## Sc₅P₂ (P-1, #2)
r2SCAN results
bulk modulus: 75 GPa

## PtNaCsAs₂ (Cmcm, #63)
r²SCAN+rVV10 results
calculated band gap: 0.44 eV

## LuAcO₂Se (C2/m, #12)
SG4 results
hole mass (harmonic mean over directions): 1.104 m_e

## amorphous Al70Sr30 oxide
r²SCAN+rVV10 results
remark: a learned potential made the glass
density: 3.54 g/cm³

## ScCuLa₂S₅ (Cmc2₁, #36)
r2SCAN results
hole mass (along a): 0.40 m_e
hole mass (along c): 1.2 m_e
hole mass (along b): 3.3 m_e

## PdNi₃O (Pm-3m, #221)
r2SCAN results
states at the Fermi level per eV per atom of its element (Ni 3d): 0.96
states at the Fermi level per eV per atom of its element (Pd 4d): 0.32
states at the Fermi level per eV per atom of its element (O 2p): 0.11

## ZnAuMg (Cmcm, #63)
r2SCAN results
resistivity times mean free path along worst axis: 16.8 ×10⁻¹⁶ Ω m²

## Ba2Sr2Ca5 (C2/m)
r2SCAN results
cohesive energy: 1.95 eV/atom
density: 2.35 g/cm³

## W2MoGeC4 (P3m1), -0.5% biaxial strain in the (11-20) plane
mBEEF results
calculated band gap: 0.00 eV

## sulvanite NbCu₃S₄
r2SCAN results
formation energy: -0.71 eV per atom

## SnAu₂Ca₂ (C2/c, #15)
r2SCAN results
plasma frequency: 2.85 eV
rms Fermi velocity: 5.14 ×10⁵ m/s
resistivity times mean free path: 34.9 ×10⁻¹⁶ Ω m²
lowest plasma frequency: 2.18 eV
highest plasma frequency: 3.51 eV
resistivity times mean free path along best axis: 25.2 ×10⁻¹⁶ Ω m²

## Sb2AsSe2 (C2/m)
r²SCAN+rVV10 results
electron mass (at 6° from a): 0.070 m_e
electron mass (at 6° from the normal to the ab plane): 0.97 m_e
electron mass (along b): 1.1 m_e

## MnPbNa₂Br₆ (R3, #146)
HSE06 results
calculated least direct gap: 4.27 eV
calculated band gap with spin-orbit coupling: 3.54 eV

## CrLa₄OS₆ (Cm, #8)
r2SCAN results
formation energy: -2.43 eV per atom

## film of Fm-3m ZrN(100) on Pnma GeSe(100)
r²SCAN+rVV10 results
shortest distance across: 2.90 Å
interface dipole: -1.63 eV

## Ba₂LiGe₃ (Fddd, #70)
r2SCAN results
mean Bader charge (Li): 0.84 e
mean Bader charge (Ba): 1.21 e
mean Bader charge (Ge): -1.09 e

## glassy Al₀.₇₃La₀.₂₇OxNy (N/(N+O) = 0.17)
r²SCAN+rVV10 results
remark: a learned potential made the glass
density: 4.25 g/cm³

## Mo₄RuNb (P3m1, #156)
PBEsol results
lowest optical phonon at the zone centre (negative if imaginary): 125.4 cm⁻¹
resistivity from phonons at 300 K (in the basal plane): 38.90 μΩ cm
resistivity from phonons at 300 K (along c): 27.56 μΩ cm
electron-phonon coupling constant λ: 0.702
electrons' mean free path at 300 K: 3.882 nm

## In₂Co₂Y₅ (P-1, #2)
r2SCAN results
mean Bader charge (Y): 1.41 e
mean Bader charge (Co): -1.98 e
mean Bader charge (In): -1.54 e

## Na₃K₂CsBr₆ (C2/m, #12)
r²SCAN+rVV10 results
mean Bader basin volume (Cs): 37.0 Å³
mean Bader basin volume (K): 22.2 Å³
mean Bader basin volume (Na): 10.1 Å³
mean Bader basin volume (Br): 45.2 Å³

## ThNa₂Cs₂O₄ (C2/m, #12)
HSE06 results
calculated band gap: 3.62 eV

## film of Pnma YScO₃(100) on Pnma GeSe(001)
r²SCAN+rVV10 results
work of separation: 0.85 J/m²
shortest distance across: 1.88 Å
interface dipole: -0.22 eV

## IrScO₄ (P2₁/c, #14), (0 1 0) slab, 7.6 Å thin film
MS-PBEl results
density of states within about 0.2 eV of the Fermi level: 0.454 states/eV per atom

## MgHg4S4Se (R3m), +0.8% biaxial strain in the (0001) plane
PBEsol results
remark: without LO-TO splitting
highest zone-center phonon: 345 cm⁻¹